## Sn2VF8 (tin vanadium fluoride) (space group C2/m)
r2SCAN+U+rVV10 shifted to the HSE06 gap results
lowest photon energy with direct absorption coefficient α_dir ≥ 1 μm⁻¹: 3.02 eV
theoretical onset–gap separation (E_onset − E_gap): 0.25 eV
lowest photon energy with direct absorption coefficient α_dir ≥ 10 μm⁻¹: 5.13 eV
α_dir(589 nm): 0.00 per μm
maximum theoretical PV efficiency for a 0.5-micrometer-thick absorber (direct absorption only): 3.7 %

## BeSrSbH (space group P3m1)
SOGGA11 results
remark: without LO-TO splitting
highest Γ-point phonon frequency: 1436 cm⁻¹

## hexagonal WC(11-20) on top of tetragonal NbP(101)
r2SCAN+rVV10 results
work of separation W_sep: 3.65 J m-2
d_min (film–substrate): 1.78 Å
ΔΦ (WC relative to NbP): 0.16 eV

## RhSi3P3 (001) (space group P21), P termination above SiP
r²SCAN results
theoretical band gap at the surface: 1.25 eV